Ag2Co2TeO6 in C2/m by MACE-MPA-0 (machine-learned potential) → volume of the unit cell 327.1 Å³, number of formula units Z 2
hexagonal gallium nitride in P63/mmc by r2SCAN meta-GGA → volume of the unit cell (4 atoms) 38.52 Å³
SiS2 in I4/mcm by r2SCAN0 → volume of the unit cell 344.8 Å³, number of formula units Z 4
cubic K8Ru4Nb3SbO24 in Pm-3m by r2SCAN meta-GGA → volume of the unit cell 488.0 Å³, number of formula units Z 1